First-principles data

r²SCAN run on V3Ir2Ga3 (space group P-62m) finished: mean Bader basin volume V_Bader of V = 10.0 Å3, mean Bader basin volume V_Bader of Ir = 19.6 Å3, mean Bader basin volume V_Bader of Ga = 15.8 Å3
r²SCAN run on Cu1 Hf2 Zn1 (space group #38) finished: mean Bader basin volume V_Bader of Hf = 16.6 Å3, mean Bader basin volume V_Bader of Cu = 18.4 Å3, mean Bader basin volume V_Bader of Zn = 18.5 Å3
r²SCAN run on Ca2Pd3AlSi4 (space group P-4m2) finished: mean Bader basin volume V_Bader of Ca = 13.2 Å3, mean Bader basin volume V_Bader of Pd = 22.0 Å3, mean Bader basin volume V_Bader of Al = 8.0 Å3, mean Bader basin volume V_Bader of Si = 18.8 Å3
r²SCAN run on In1 La4 N1 Sn1 (space group #63) finished: mean Bader basin volume V_Bader of La = 25.8 Å3, mean Bader basin volume V_Bader of In = 47.3 Å3, mean Bader basin volume V_Bader of Sn = 48.0 Å3, mean Bader basin volume V_Bader of N = 15.9 Å3